At the HSE06 hybrid DFT level, a vacant O site in amorphous O-La-Si (18.2 at.% La and 18.2 at.% Si, balance O) (remark: this method failed its lab check; a learned potential made the glass) shows a std. dev. of the +2/+1 charge transition level (above VBM, over sites) of 0.39 eV, a std. dev. of the +1/0 charge transition level (above VBM, over sites) of 0.63 eV, a std. dev. of the 0/-1 charge transition level (above VBM, over sites) of 0.29 eV, a std. dev. of the -1/-2 charge transition level (above VBM, over sites) of 0.37 eV, a std. dev. of the +2/0 charge transition level (above VBM, over sites) of 0.45 eV and a std. dev. of the 0/-2 charge transition level (above VBM, over sites) of 0.20 eV. According to HSE06 hybrid DFT, Ru on In's site in amorphous In2O3 (remark: this method failed its lab check; a learned potential made the glass; often metastable) has a std. dev. of the +1/0 charge transition level (above VBM, over sites) of 0.26 eV. At the HSE06 hybrid DFT level, Eu on Al's site in amorphous Al3O3N (remark: this method failed its lab check in oxides; a learned potential made the glass; the carrier often lies away from the defect) shows a std. dev. of the +1/0 charge transition level (above VBM, over sites) of 0.39 eV. According to HSE06 hybrid DFT, an interstitial Ca atom in amorphous O-Si (33.3 at.% Si, balance O) (remark: this method failed its lab check; a learned potential made the glass; HSE06 spreads holes too much in silica) has a std. dev. of the +2/+1 charge transition level (above VBM, over sites) of 0.16 eV, a std. dev. of the +1/0 charge transition level (above VBM, over sites) of 0.55 eV and a std. dev. of the +2/0 charge transition level (above VBM, over sites) of 0.31 eV.